Calculated properties

| crystal | symmetry | theory | remark | result |
|---|---|---|---|---|
| a-S43Sb19Se38 | - | r²SCAN+rVV10 | a learned potential made the glass | S_vib at T = 300 K 4.75 k_B per atom; zero-point energy (ZPE) 30.7 meV per atom |
| NbW7 | P4/mmm | r²SCAN | - | hull distance 2 meV per atom; cohesive energy 7.81 eV/atom; electronic density of states at the Fermi level N(E_F) 0.32 per eV per atom; bare Sommerfeld coefficient 6.00 mJ/(mol K²); volumetric mass density 17.77 g/cm^3; ΔE_f with SOC -0.030 eV/atom |
| La2IrGa | P21/m | r²SCAN | - | hull distance 38 meV per atom; cohesive energy 5.20 eV/atom; electronic density of states at the Fermi level N(E_F) 0.80 per eV per atom; bare Sommerfeld coefficient 7.56 mJ/(mol K²); volumetric mass density 8.52 g/cm^3; ΔE_f with SOC -0.730 eV/atom |
| V4W | R-3m | r²SCAN | - | hull distance 3 meV per atom; cohesive energy 5.37 eV/atom; electronic density of states at the Fermi level N(E_F) 1.25 per eV per atom; bare Sommerfeld coefficient 14.65 mJ/(mol K²); volumetric mass density 9.32 g/cm^3; ΔE_f with SOC -0.033 eV/atom |